{"compound": "triclinic V2MoSiO6", "space_group": "P1, no. 1", "system": "absolute temperature 600 K", "method": "r²SCAN+U", "lattice thermal conductivity [W/(m K)]": 6.0, "isotopically pure lattice thermal conductivity [W/(m K)]": 6.0, "lattice thermal conductivity in 100 nm grains [W/(m K)]": 4.4, "lattice thermal diffusivity [mm²/s]": 1.6, "isochoric heat capacity [MJ/(m³ K)]": 3.76, "heat capacity weighted anharmonic linewidth percent of frequency": 3.1}
{"compound": "Zn2Si2As3P", "space_group": "C2", "system": "at 300 K", "method": "DFT (r2SCAN)", "lattice thermal conductivity [W/(m K)]": 21, "isotopically pure lattice thermal conductivity [W/(m K)]": 21, "lattice thermal conductivity in 100 nm grains [W/(m K)]": 6.5, "lattice thermal diffusivity [mm²/s]": 12, "isochoric heat capacity [MJ/(m³ K)]": 1.76, "heat capacity weighted anharmonic linewidth percent of frequency": 0.65}
{"compound": "monoclinic KCr5S8", "space_group": "C2/m, no. 12", "system": "absolute temperature 600 K", "method": "DFT (r2SCAN)", "lattice thermal conductivity [W/(m K)]": 2.0, "isotopically pure lattice thermal conductivity [W/(m K)]": 2.0, "lattice thermal conductivity in 100 nm grains [W/(m K)]": 1.8, "lattice thermal diffusivity [mm²/s]": 0.93, "isochoric heat capacity [MJ/(m³ K)]": 2.16, "heat capacity weighted anharmonic linewidth percent of frequency": 4.1}
{"compound": "SrCaAgBi", "space_group": "F-43m", "system": "at 300 K", "method": "r²SCAN+rVV10", "lattice thermal conductivity [W/(m K)]": 1.0, "isotopically pure lattice thermal conductivity [W/(m K)]": 1.0, "lattice thermal conductivity in 100 nm grains [W/(m K)]": 0.78, "lattice thermal diffusivity [mm²/s]": 0.74, "isochoric heat capacity [MJ/(m³ K)]": 1.38, "heat capacity weighted anharmonic linewidth percent of frequency": 5.3}
{"compound": "CuNiFe4O8", "space_group": "C2/m", "system": "at 600 K", "method": "r²SCAN+U", "lattice thermal conductivity [W/(m K)]": 9.2, "isotopically pure lattice thermal conductivity [W/(m K)]": 9.2, "lattice thermal conductivity in 100 nm grains [W/(m K)]": 5.8, "lattice thermal diffusivity [mm²/s]": 2.5, "isochoric heat capacity [MJ/(m³ K)]": 3.68, "heat capacity weighted anharmonic linewidth percent of frequency": 3.4}
{"compound": "tetragonal aurous bromide", "space_group": "P4_2/ncm, no. 138", "system": "absolute temperature 300 K", "method": "r²SCAN+rVV10", "lattice thermal conductivity (a) [W/(m K)]": 1.1, "lattice thermal conductivity (b) [W/(m K)]": 1.1, "lattice thermal conductivity (c) [W/(m K)]": 0.30}
{"compound": "Ba3Nb2MoO9", "space_group": "P-3m1", "system": "at 300 K", "method": "r²SCAN+U", "remark": "metallic, and in good metals electrons carry most of the heat; the lattice part leaves out scattering by electrons, so may be too high", "lattice thermal conductivity (a) [W/(m K)]": 8.2, "lattice thermal conductivity (b) [W/(m K)]": 8.2, "lattice thermal conductivity (c) [W/(m K)]": 8.6}
{"compound": "tetragonal Th2N2Te", "space_group": "I4/mmm, no. 139", "system": "absolute temperature 600 K", "method": "DFT (r2SCAN)", "lattice thermal conductivity [W/(m K)]": 4.9, "isotopically pure lattice thermal conductivity [W/(m K)]": 4.9, "lattice thermal conductivity in 100 nm grains [W/(m K)]": 4.2, "lattice thermal diffusivity [mm²/s]": 2.8, "isochoric heat capacity [MJ/(m³ K)]": 1.78, "heat capacity weighted anharmonic linewidth percent of frequency": 2.2}